At the r2SCAN with spin–orbit coupling level, HgCd$_{2}$Te$_{2}$Se (Cmc2$_{1}$) shows a spin splitting ΔE$_{VB}$ of 5 meV, a linear spin-splitting coefficient for holes of 0.44 eV Å, a spin-splitting energy ΔE (CB) of 7 meV and a k-linear conduction-band spin-splitting coefficient of 0.65 eV Å. At the r2SCAN with spin–orbit coupling level, Y2CuS4 (P21/c) shows a spin splitting ΔE$_{VB}$ of 0.00 meV, a linear spin-splitting coefficient for holes of 0.00 eV Å, a spin-splitting energy ΔE (CB) of 0.00 meV and a k-linear conduction-band spin-splitting coefficient of 0.00 eV Å. According to r2SCAN with spin–orbit coupling, La$_{3}$NbO$_{4}$Se$_{2}$F$_{2}$ (Pnma) has a spin splitting ΔE$_{VB}$ of 0.00 meV, a linear spin-splitting coefficient for holes of 0.00 eV Å, a spin-splitting energy ΔE (CB) of 0.00 meV and a k-linear conduction-band spin-splitting coefficient of 0.00 eV Å. According to r2SCAN with spin–orbit coupling, C$_{3}$H$_{9}$Br$_{3}$P$_{2}$ (P2$_{1}$/c) has a spin splitting ΔE$_{VB}$ of 0.00 meV, a linear spin-splitting coefficient for holes of 0.00 eV Å, a spin-splitting energy ΔE (CB) of 0.00 meV and a k-linear conduction-band spin-splitting coefficient of 0.00 eV Å. According to r2SCAN with spin–orbit coupling, Ca$_{4}$ZrTi$_{3}$Ge$_{4}$O$_{20}$ (P$\bar{1}$) has a spin splitting ΔE$_{VB}$ of 0.00 meV, a linear spin-splitting coefficient for holes of 0.00 eV Å, a spin-splitting energy ΔE (CB) of 0.00 meV and a k-linear conduction-band spin-splitting coefficient of 0.00 eV Å. According to r2SCAN with spin–orbit coupling, potassium metazirconate (K$_{2}$ZrO$_{3}$) (Pnma) has a spin splitting ΔE$_{VB}$ of 0.00 meV, a linear spin-splitting coefficient for holes of 0.00 eV Å, a spin-splitting energy ΔE (CB) of 0.00 meV and a k-linear conduction-band spin-splitting coefficient of 0.00 eV Å. According to r2SCAN with spin–orbit coupling, silicon monoarsenide (SiAs) (R$\bar{3}$m) has a spin splitting ΔE$_{VB}$ of 0.00 meV, a linear spin-splitting coefficient for holes of 0.00 eV Å, a spin-splitting energy ΔE (CB) of 0.00 meV and a k-linear conduction-band spin-splitting coefficient of 0.00 eV Å. At the r2SCAN with spin–orbit coupling level, RbNaAg$_{2}$Br$_{4}$ (I222) shows a spin splitting ΔE$_{VB}$ of 0.00 meV and a spin-splitting energy ΔE (CB) of 0.00 meV.